Simulation summary

| Compound | Symmetry | System | Functional | Remark | Result | measured |
|---|---|---|---|---|---|---|
| rhombohedral Sc2Ga2Te | No. 166 | - | r2SCAN meta-GGA | - | Drude plasma energy ħΩ_p 2.43 eV; Fermi velocity v_F (rms) 5.55 ×10⁵ m/s; product of resistivity and mean free path 47.0 ×10⁻¹⁶ Ω m²; plasma frequency along the direction where it is lowest 2.42 eV; ω_p,max 2.43 eV; ρ_0λ along the best axis 46.7 ×10⁻¹⁶ Ω m² | - |
| triclinic C11H7O3Re | No. 2 | - | r²SCAN+rVV10 | - | electron effective mass m* 9.00 m₀ | - |
| HgCd3Se4 | Pmn21 | Li on Hg's site, in the growth that favours it most | r²SCAN+rVV10 with HSE06 band edges | - | defect formation energy ΔH_D,q (q = +1, E_F = E_V) 1.43 eV; defect formation energy ΔH_D,q (q = 0, E_F = E_V) 0.84 eV; defect formation energy ΔH_D,q (q = -1, E_F = E_V) 0.89 eV | - |
| orthorhombic Lu3Cu4Si4 | No. 71 | - | r2SCAN meta-GGA | - | main component V_zz of the EFG tensor at Cu -2.05 ×10²¹ V/m²; EFG asymmetry (Cu) 0.56; Cu NQCC (absolute value) 10.9 MHz; highest zero-field quadrupole resonance frequency of the Cu nuclei 5.72 MHz | - |
| tetragonal titanium diantimonide (TiSb2) | No. 140 | - | r2SCAN meta-GGA | - | reflectivity at 450 nm 55 %; reflectivity at 550 nm 54 %; reflectivity at 633 nm 58 %; reflectivity at 650 nm 58 % | - |
| Sr2NiZnGa2 | Ibam | - | r2SCAN meta-GGA | - | L* 79; redness (a*) 2; b* coordinate in CIELAB colour space 5; chroma C* 6 | - |
| CaWO4 | I41/a | at 300 K | r2SCAN meta-GGA | - | median mean free path (MFP) of heat-conducting phonons 12 nm; median heat-carrier speed 2.3 km s⁻¹; median lifetime of heat-carrying phonons 5.2 ps | - |
| monoclinic C14H10CoN6O4 | No. 9 | - | r²SCAN+rVV10 | - | ⟨q_Bader⟩(Co) 1.41 e; ⟨q_Bader⟩(C) 0.36 e; ⟨q_Bader⟩(O) -1.25 e; ⟨q_Bader⟩(N) -0.54 e; ⟨q_Bader⟩(H) 0.18 e | - |
| fluorite-type lead(IV) oxide | - | P = 1.5 GPa | r2SCAN meta-GGA | - | theoretical band gap E_g 0.00 eV | PbO2 (β, P42/mnm) at ambient pressure: optical gap 1.7 eV |
| triclinic C7H6ClNO4S | No. 2 | - | r²SCAN+rVV10 | - | E_f -0.24 eV per atom | - |
| rhombohedral Li2SeI6 | No. 148 | two-dimensional structure, layer count 2 | rVV10 | - | cleavage energy E_cl 0.31 J m-2 | - |
| orthorhombic Ir2CuAl8 | No. 71 | - | r2SCAN meta-GGA | - | theoretical band gap E_g 0.00 eV | - |
| trigonal Pb3Sn3S2Se4 | No. 164 | (10-10) slab, 10.9 Å thick film | DFT-LDA | doubtful: it includes the strain energy of another functional's geometry | surface energy per unit area 0.49 J m-2 | - |
| orthorhombic Tl2PtF5 | No. 71 | - | r²SCAN shifted to the HSE06 gap | - | long-wavelength refractive index 2.17; high-frequency dielectric constant 4.71; RI at 589 nm 2.67; double refraction at long wavelengths 0.920; birefringence (λ = 589 nm) 1.960; direct absorption edge (α = 1 μm⁻¹) 2.59 eV | - |
| trigonal mercury(II) bromide (HgBr2) | No. 164 | neutral Cu interstitial, 27-atom supercell, Br-rich conditions | vdW-DF | doubtful: it includes the strain energy of another functional's geometry | E_form 1.46 eV | - |
| bilayer iridate Sr3Ir2O7 | No. 139 | - | r2SCAN meta-GGA | - | average spin moment m_s per Ir site including the moments it induces 0.89 Bohr magnetons | - |